Calculated properties

formula & symmetry & method & remark & total spin moment per formula unit [μB] \\
\hline
monoclinic Ga12Cd11Ag12EuTe36 & Cm & r2SCAN+rVV10 & the magnetic order is undecided & 6.96 \\